First-principles data

olivine-type Tm2ZnS4 | AM05 | unit cell volume: 634.2 Å³ | number of formula units Z: 4
barium cadmium osmium oxide Ba2CdOsO6 [Fm-3m] | DFT (r2SCAN) | unit cell volume: 582.7 Å³ | number of atoms in the cell: 40
Pt2Cu intermetallic [C2/m] | DFT (r2SCAN) | unit cell volume: 170.3 Å³ | number of atoms in the cell: 12
titanium chromium phosphide TiCrP4 [Pnnm] | DFT (PBE) | unit cell volume (24 atoms): 332.9 Å³
Ca4N2BrI [R-3m] | PET-MAD-S 1.6 (machine-learned potential) | unit cell volume (hexagonal axes, 24 atoms): 517.6 Å³
spinel CuTi2S4 | DFT (PBE) | unit cell volume (56 atoms): 1006 Å³
MgY2NiAg [Cmmm] | DFT (LDA) | unit cell volume (20 atoms): 413.4 Å³
Y3Rh2Sn3 [P-62m] | DFT (r2SCAN) | unit cell volume: 182.7 Å³ | number of atoms in the cell: 8
barium cadmium copper oxide BaCdCu4O6 [C2/m] | BLYP | unit cell volume (24 atoms): 352.3 Å³
Zr6MoPb2 intermetallic [P-62m] | DFT (PBE) | unit cell volume: 205.8 Å³ | number of atoms in the cell: 9 | volume per atom: 22.87 Å³
ZnSnPAs [I212121] | MACE-MPA-0+D3(BJ) (machine-learned potential) | unit cell volume: 381.6 Å³ | number of atoms in the cell: 16 | volume per atom: 23.85 Å³
Cs2MnFeC6N6 [Fm-3m] | DFT (PBEsol) | unit cell volume (Z = 4): 975.9 Å³
potassium iridium telluride KIrTe2 [R-3m] | DFT (r2SCAN) | unit cell volume (hexagonal axes): 338.2 Å³ | number of formula units Z: 3
Li2AgSi [F-43m] | r2SCAN+rVV10 | unit cell volume (16 atoms): 226.6 Å³ | volume per atom: 14.16 Å³
berlinite aluminum orthophosphate | DFT (PBE) | unit cell volume (Z = 3): 247.8 Å³
SF4 [P212121] | r2SCAN+rVV10 | unit cell volume (40 atoms): 555.2 Å³
PtPdSTe [R3m] | rev-vdW-DF2 | unit cell volume (hexagonal axes): 245.4 Å³ | number of formula units Z: 3 | volume per atom: 20.45 Å³
PdNi2ZnCd2 intermetallic [I4mm] | SevenNet-0 (machine-learned potential) | unit cell volume (Z = 4): 359.7 Å³
silver cadmium aluminum telluride AgCd2AlTe4 [I-42m] | HSE06+D3 | unit cell volume: 500.8 Å³ | number of formula units Z: 2 | volume per atom: 31.30 Å³
alpha-iron sesquioxide [R-3c] | hybrid DFT (HSE06) | unit cell volume (hexagonal axes, Z = 6): 300.9 Å³
TaNbCr4 [I-4m2] | DFT (r2SCAN) | unit cell volume (12 atoms): 164.5 Å³
C10H7NO2 [P-1] | r2SCAN+rVV10 | unit cell volume (40 atoms): 381.6 Å³ | volume per atom: 9.540 Å³
sodium metathioantimonite [Pc] | hybrid DFT (HSE06) | unit cell volume (Z = 4): 404.0 Å³
lithium sodium copper selenide LiNa2CuSe2 [P-6m2] | AM05 | unit cell volume (Z = 1): 120.7 Å³